Q: What does PBEsol give for Ir2ZnAl (P4/mmm)?
A: The bulk modulus is 245 GPa.

Q: What does HSE06 give for HfCr2 (Fd-3m)?
A: The energy of formation is 0.69 eV per atom.

Task: estimate the r²SCAN result for Mg2RuIn (Immm).
Answer: colour CIELAB (L*) 70, colour CIELAB (a*) 2, colour CIELAB (b*) -5 and colour CIELAB (C*) 5

Q: What does r2SCAN+rVV10 give for CsSrTaS4 (P2_1/m)?
A: The mean Bader charge (Cs) is 0.84 e, the mean Bader charge (Sr) is 1.57 e, the mean Bader charge (Ta) is 2.04 e and the mean Bader charge (S) is -1.11 e.

Q: What does r2SCAN+rVV10 with HSE06 band edges give for Te on Sb's site in ZnAlSbTe (R3m) (in the growth that favours it most)?
A: The formation energy with Fermi level at valence band top (charge +1) is -0.50 eV, the formation energy with Fermi level at valence band top (charge 0) is 1.53 eV and the formation energy with Fermi level at valence band top (charge -1) is 2.99 eV.

Q: What does r²SCAN give for YSc2MgZn4 (R-3m)?
A: The reflectance (450 nm) is 51 %, the reflectance (550 nm) is 51 %, the reflectance (633 nm) is 52 % and the reflectance (650 nm) is 51 %.

Task: estimate the vdW-DF3-opt2 result for a neutral V_Se center (next to 3 Cd and 1 Mg) in MgCd6ZnSe8 (I-4m2) (simulation box of 32 atoms).
Answer: theoretical widest gap near the Fermi level 1.163 eV and theoretical gap between filled and empty levels 1.163 eV

Task: estimate the r²SCAN result for Ni2IrCu (Cmmm).
Answer: electrons per atom (filled shells, Ni 3d) 8.8, band centre from the Fermi level (filled shells, Ni 3d) -1.94 eV, electrons per atom (filled shells, Ir 5d) 8.0, band centre from the Fermi level (filled shells, Ir 5d) -3.61 eV, electrons per atom (filled shells, Cu 3d) 9.7 and band centre from the Fermi level (filled shells, Cu 3d) -2.70 eV

Task: estimate the HSE06+D3 result for MgGeO3 (P2_1/m).
Answer: mean electron mass 0.39 electron masses

Q: What does HSE06 give for AgCu2TeS (P2_1/m)?
A: The theoretical band gap is 0.00 eV.

Task: estimate the r²SCAN result for Ca4Cu2Ag5 (P2/m).
Answer: nearest neighbours (Cu–Cu) 2.36 Å, nearest neighbours (Cu–Ag) 2.59 Å, nearest neighbours (Ag–Ag) 2.83 Å and nearest neighbours (Ca–Cu) 3.04 Å

Q: What does r2SCAN+U give for MnOsSb2O6 (P2_1/c)?
A: The effective density of valence states at 300 K is 6.6e+19 per cm³, the distance to the next valence band of its spin is 0.00 eV and the distance to the valence top of the other spin is 0.41 eV.

Q: What does r²SCAN give for Ti2In (Cmcm)?
A: The plasma frequency is 1.79 eV, the rms Fermi velocity is 2.19 ×10⁵ m/s, the resistivity times mean free path is 37.5 ×10⁻¹⁶ Ω m², the lowest plasma frequency is 1.55 eV, the highest plasma frequency is 2.10 eV and the resistivity times mean free path along best axis is 29.6 ×10⁻¹⁶ Ω m².

Task: estimate the r²SCAN result for Sc2Mn4Cu3C3 (C2/c).
Answer: field gradient Vzz (Sc) 1.98 ×10²¹ V/m², field gradient's asymmetry (Sc) 0.49, quadrupole coupling size (Sc) 10.5 MHz and highest NQR line (Sc) 2.20 MHz

Task: estimate the r2SCAN+SOC result for FrLiMgPo2 (I-4m2).
Answer: valence spin splitting 9 meV, valence spin splitting coefficient α 0.21 eV Å, conduction spin splitting 1 meV and conduction spin splitting coefficient α 0.15 eV Å

Task: estimate the r²SCAN result for Mg2TiAu3 (P4/mmm).
Answer: resistivity times mean free path along worst axis 22.6 ×10⁻¹⁶ Ω m²

Task: estimate the HSE06 result for Rb2MgU2Te6 (C2/m).
Answer: theoretical least direct gap 1.91 eV

Task: estimate the r²SCAN result for GaAl3BAs5 (R3m) (+1.5% biaxial strain in (0001), no Poisson relaxation).
Answer: lowest optical phonon at the zone centre (negative if imaginary) 51.39 cm⁻¹

Q: What does r2SCAN+rVV10 give for Cs4B2S5 (Cm)?
A: The hole mass (along b) is 1.8 m_e, the hole mass (at 16° from the normal to the bc plane) is 4.7 m_e and the hole mass (at 16° from c) is 6.3 m_e.

Q: What does HSE06 give for a (1 0 0)-oriented surface of Sr3V2O8 (C2) (thickness t = 4.4 Å)?
A: The theoretical smallest direct gap is 4.995 eV.
Experiment gives bulk Sr3V2O8 (rhombohedral, R-3m) an optical gap of 3.85 eV (fundamental absorption boundary, optical absorption).

Task: estimate the PBEsol result for ScFe2GeC (Cmcm).
Answer: volume 12.4 Å³ per atom

Q: What does r²SCAN give for Fe2Ge (P-62m)?
A: The nearest neighbours (Fe–Ge) is 2.35 Å.

Task: estimate the PET-OMAD-S+D3(BJ) (machine-learned potential) result for TiSnO4 (I-4m2) ((001)-plane biaxial strain: +1.5%).
Answer: energy relative to the unstrained cell 3.950 meV/atom and mean in-plane stress, positive in tension 3.402 GPa

Q: What does r²SCAN give for CoRhIr (Imm2)?
A: The net moment is 0.67 μB per atom.